SmNiTl in P-62m, element: Ni by PBEsol, harmonic => lowest optical phonon at Γ (negative if imaginary) by PBEsol 61 cm⁻¹, highest phonon at Γ without the LO shift by PBEsol 173 cm⁻¹, lowest phonon among the waves that double the cell (negative if imaginary) by PBEsol 39 cm⁻¹, most imaginary phonon (negative, or 0 if there is none) by PBEsol 0 cm⁻¹, top of the phonon spectrum by PBEsol 183 cm⁻¹, mean phonon frequency by PBEsol 104 cm⁻¹